First-principles data

C20H28NiS6 (P-1) by r2SCAN+rVV10 -> E above hull 93 meV/atom, E_coh 4.51 eV per atom, D_calc 1.61 g/cc
Lu2NS (P6_3/mmc) by LDA -> average volume per atom 15 A^3/atom
CsCl-type CaTl (Pm-3m) by r²SCAN -> plasma energy 6.80 eV, rms band velocity at the Fermi level 10.7 ×10⁵ m/s, λ × ρ_0 11.6 ×10⁻¹⁶ Ω m²
RbGa2P5O16 (Pc) by r²SCAN -> mean atoms-in-molecules (AIM) charge on Rb 0.93 e, mean atoms-in-molecules (AIM) charge on Ga 2.15 e, mean atoms-in-molecules (AIM) charge on P 3.89 e, mean atoms-in-molecules (AIM) charge on O -1.54 e
KTaMoO6 (P3) by r²SCAN -> effective mass of conduction electrons within the a–b plane 8.7 m_e, effective electron mass in the c direction 41 m_e
V5Au (Cmmm) by SevenNet-l3i5 (machine-learned potential) -> softest optical mode frequency at q = 0 (negative if unstable) 41.90 cm-1
CdMg3Te4 (P-4m2), magnesium antisite on the cadmium site, in the growth environment that most promotes this defect by r2SCAN+rVV10 with HSE06 band edges -> formation energy ΔE_f with the Fermi level at the center of the bandgap -0.03 eV
CaAc2IrO6 (P21/c) by r²SCAN -> 6d-projected electron count per Ac site in the occupied bands 1.1, actinium 6d band centre (filled states only, valence band top at zero) -4.09 eV, 5f-projected electron count per Ac site in the occupied bands 0.4, actinium 5f band centre (filled states only, valence band top at zero) -3.63 eV, 5d-projected electron count per Ir site in the occupied bands 6.6, iridium 5d band centre (filled states only, valence band top at zero) -3.50 eV
Sc2Se2S (Immm) by r²SCAN -> elastic constant C11 144 GPa, elastic constant C12 24.1 GPa, elastic constant C13 24.1 GPa, elastic constant C22 159 GPa, elastic constant C23 24.9 GPa, elastic constant C33 78.8 GPa
ZnFeO2F5 (Imma) by r2SCAN+U -> energy separation between the spin-up and spin-down valence band maxima 0.12 eV, width of the fully spin-polarized energy window above the CBM 0.33 eV
monolayer MoS2 on Au(100) by r2SCAN+rVV10 with HSE06 band edges (remark: this method failed a lab check: a barrier's change between two contacts, against spectra) -> n-type barrier height 0.650 eV, p-type barrier height 1.43 eV
LiPt2Ru (P4/mmm) by PET-OMAD-S (machine-learned potential) -> softest optical mode frequency at q = 0 (negative if unstable) 89.88 cm-1
indium(III) sulfide (In2S3) (Imm2) by r2SCAN+rVV10 -> elastic constant C44 20.4 GPa, elastic constant C55 23.6 GPa, elastic constant C66 5.7 GPa
UK2Te2Se (C2/m) by r2SCAN+rVV10 -> DOS at the Fermi level 0.17 per eV per atom
Ni2CaO4 (P2/c) by r2SCAN+U -> conduction-band effective mass 2.20 m_e
CdAgO2 (P-1) by HSE -> average volume per atom 14 A^3/atom
Ir7Ce2 (R-3m) by r²SCAN -> total magnetic moment per atom 0.0 μ_B/atom
Co5Sr2B4 (Fmmm) by r²SCAN -> magnetisation μ_0M 0.035 T, spin polarization P at the Fermi energy -25 %
NiPd2 (I4/mmm), uniaxial ε_[001] = +3%, ε_⊥ = 0 by PBEsol+DMFT -> largest long-lived d-shell local moment in the paramagnetic state 0.774 μ_B, max. d-shell μ_inst 1.064 μ_B
BiLa6Sb3As2 (C2/m) by r2SCAN+rVV10 -> DOS-weighted average of E − E_F over occupied Bi 6p states -1.57 eV, 5s-projected electron count per Sb site in the occupied bands 1.5, DOS-weighted average of E − E_F over occupied Sb 5s states -8.40 eV, 5p-projected electron count per Sb site in the occupied bands 3.8, DOS-weighted average of E − E_F over occupied Sb 5p states -1.58 eV, 4s-projected electron count per As site in the occupied bands 1.5
Ga3Al5N7As (R3m) by r²SCAN -> calculated bandgap 0.0 eV
TiMnMg30O32 (P4/mmm) by HSE -> calculated bandgap 1.9 eV
In6Pt4Ba (I-42m) by r²SCAN -> calculated bandgap 0.0 eV
VNb3BaO6 (Pmmm) by r²SCAN -> average volume per atom 13 A^3/atom